At the GLLB-SC level, F<sub>6</sub>NaRb<sub>2</sub>Rh (Fm-3m, No. 225) shows a calculated band gap E<sub>g</sub> of 3.98 eV.
According to r²SCAN+U, NaAgCu2F8 (I-4) has a calculated band gap E<sub>g</sub> of 0.99 eV.
According to DFT-HSE06, MgO<sub>4</sub>Tl<sub>2</sub> (Imma, No. 74) has a calculated band gap E<sub>g</sub> of 0.94 eV.
At the DFT-r2SCAN level, SiTaTc (P-62m, No. 189) shows a calculated band gap E<sub>g</sub> of 0.00 eV.
At the DFT-HSE06 level, GeHgK<sub>2</sub>Te<sub>4</sub> (I-42m, No. 121) shows a calculated band gap E<sub>g</sub> of 0.91 eV.
According to DFT-HSE06, AgO<sub>24</sub>P<sub>6</sub>Sn<sub>4</sub> (P-1, No. 2) has a calculated band gap E<sub>g</sub> of 1.20 eV.
At the r²SCAN+U level, Cu<sub>8</sub>NaO<sub>24</sub>Sr<sub>15</sub> (C2, No. 5) shows a calculated band gap E<sub>g</sub> of 0.70 eV.
According to DFT-HSE06, niobium pentoxide (Nb<sub>2</sub>O<sub>5</sub>) (P2<sub>1</sub>/m, No. 11) has a calculated band gap E<sub>g</sub> of 4.09 eV. In experiments on Nb2O5 (phase not stated), the band gap is 3.4 eV (n-type).